DFT results

r2SCAN meta-GGA gives PrMo₆Se₈ (R3̄) an average volume of praseodymium atoms by Bader partitioning of 21.1 Å^3, an average volume of molybdenum atoms by Bader partitioning of 14.2 Å^3 and an average volume of selenium atoms by Bader partitioning of 26.3 Å^3.
r2SCAN meta-GGA gives BaZnF₄ (Pnma) a highest polar LO phonon frequency of 516 cm-1.
r2SCAN meta-GGA gives PbMgO3 (R3c) a centroid of the Pb-projected phonon DOS of 134 cm-1, a centroid of the Mg-projected phonon DOS of 322 cm-1 and a centroid of the O-projected phonon DOS of 413 cm-1.
HSE06 hybrid DFT predicts that RbHgMnBr₅ (C2/c) has a computed smallest direct band-gap energy Eg,dir of 2.49 eV and a computed band gap with SOC of 2.46 eV.
r2SCAN meta-GGA gives ZnAlAsS (R3m) (remark: signs depend on the cell's orientation) an electrooptic constant r51 of -1.29 pm/V, an electrooptic constant r22 of -1.27 pm/V, an electrooptic constant r13 of -1.22 pm/V and an electrooptic constant r33 of 1.12 pm/V.
r2SCAN meta-GGA gives fergusonite LuNbO₄ (C2/c) a DOS effective mass md* of the conduction band of 4.1 mₑ, a NC (300 K) of 2.1e+20 cm⁻³, an energy difference between the first and second conduction bands of 0.00 eV, a hole effective mass mp* of 2.4 mₑ, a density-of-states mass md* for holes of 3.1 mₑ and an effective density of states in the valence band at 300 K of 1.4e+20 cm⁻³.
GGA-PBEsol predicts that LiGe2 (R-3m) (+3% uniaxial strain along [0001]) has a computed energy gap of 0.0 eV.
r2SCAN meta-GGA predicts that Pd₃Cu₂Sn (Cmmm) has an average Bader charge of Pd of -0.40 e, an average Bader charge of Cu of 0.21 e and an average Bader charge of Sn of 0.79 e.
PBEsol+DMFT at 600 K with a fixed double counting gives LuCoC (P4/mmm) a spectral weight on magnetic ions normalised to the total at the poorer edge of the DMFT energy gap, assigned 0 if there is no gap or a broad band sets it of 0.00 %.
r2SCAN meta-GGA predicts that PbCrPa₂O₈ (Cmmm) has an unsigned on-site spin magnetic moment (Cr, w/ SOC) of 2.27 μ_B.
r²SCAN+rVV10 predicts that a film of AgInSe₂ (101) [I4̄2d] on InSb (110) [F4̄3m] has a separation work of 0.616 J/m2, a shortest distance across the interface of 2.69 angstrom and an interface dipole (ID) of 0.632 eV.
r2SCAN meta-GGA gives Ta₅C₃P₂ (R3̄m) (-3% axial strain in the [0001] direction) a lattice parameter a of 3.268 angstrom, a c lattice constant of 41.47 angstrom, a mass per unit volume of 13.02 g/cc, a mean nearest-neighbour distance of 2.281 angstrom, a shortest bond length from P to its first coordination sphere of 2.518 angstrom and a maximum first-shell bond length around phosphorus of 2.533 angstrom.
r2SCAN meta-GGA predicts that CaAu₅ (F4̄3m) has a reflectivity (450 nm) of 58 %, a reflectivity (550 nm) of 54 %, a reflectivity (633 nm) of 62 % and a reflectivity (650 nm) of 63 %.
r²SCAN+rVV10 predicts that amorphous Ti50La28Ge13Ta9 oxide (remark: a learned potential made the glass) has a mass density ρm of 5.175 g/cc, a modulus of elasticity in tension of 88.635 GPa, a ⟨CN_cation⟩ of 5.947, a bond length averaged over all bonds of 2.135 angstrom and a formation energy E_f of -3.238 eV atom⁻¹.
r²SCAN + SOC predicts that CB electrons in BiMg₂O₂(PO₄) (Cmcm) has a peak τ-scaled power factor σS²/τ at 300 K of 11 ×10¹⁰ W/(m K² s), a peak τ-scaled power factor σS²/τ at 600 K of 21 ×10¹⁰ W/(m K² s) and a peak τ-scaled power factor σS²/τ at 900 K of 27 ×10¹⁰ W/(m K² s).
r2SCAN meta-GGA gives YMn₆As₄ (P6̄m2) a ρλ figure of merit along the worst transport axis of 46.7 ×10⁻¹⁶ Ω m² and a spin polarisation of the current of 7 %.
r²SCAN shifted to the HSE06 gap predicts that RbTlPtF₆ (P312) has a refractive index n (λ → ∞) of 1.59, an electronic dielectric constant of 2.53, a refractive index at 589 nm of 1.61, a zero-frequency electronic birefringence Δn(0) of 0.028, a birefringence Δn at 589 nm of 0.030 and an Abbe number Vd of 37.
HSE06 + SOC predicts that electrons in WTe2 (Pmn21) has a Seebeck coefficient at 600 K and a carrier concentration of 1e+18 cm⁻³ of -30 uV/K, a Seebeck coefficient at 600 K and a carrier concentration of 1e+19 cm⁻³ of -36 uV/K, a Seebeck coefficient at 600 K and a carrier concentration of 1e+20 cm⁻³ of -79 uV/K and a Seebeck coefficient at 600 K and a carrier concentration of 1e+21 cm⁻³ of -46 uV/K.
r2SCAN meta-GGA gives UCo5 (R-3m) a CIE L* of 81, an a* value of 0.00, a colour coordinate b* of 2 and a chroma C* of 2.
r²SCAN+rVV10 gives K3Sr2NpSe6 (C2/m) an E_coh per atom of 4.08 eV atom⁻¹ and a mass per unit volume of 4.48 g/cc.
MACE-MPA-0+D3(BJ) (machine-learned potential) predicts that MgIn₂Se₄ (I4̄2m) has a formation enthalpy of -0.7 eV atom⁻¹.
r2SCAN meta-GGA gives lithiowodginite (LiTa₃O₈) an rms vibrational amplitude of Li in the a direction at 298 K of 0.140 angstrom, a b-axis RMS displacement of Li at 298 K of 0.175 angstrom, an rms displacement of Li along c at 298 K of 0.123 angstrom, an rms vibrational amplitude of Ta in the a direction at 298 K of 0.066 angstrom, a b-axis RMS displacement of Ta at 298 K of 0.064 angstrom and an rms displacement of Ta along c at 298 K of 0.067 angstrom.
GGA-PBEsol gives Sr₃Ag₁₁ (Immm) a mass per unit volume of 7.86 g/cc, a signed distance to the hull of all other phases (positive above) of 31 meV/atom and a N(EF) of 0.32 per eV per atom.
r²SCAN+rVV10 gives TaNbCS2 (P3m1) an exfoliation energy of 25.6 meV/Å^2, an E_exfol/atom of 48 meV/atom, a single-layer electronic density of states at the Fermi energy of 0.28 per eV per atom, an electrostatic potential step across the monolayer of 0.21 eV and an overall nucleus-to-nucleus thickness of the 2D sheet of 5.60 angstrom.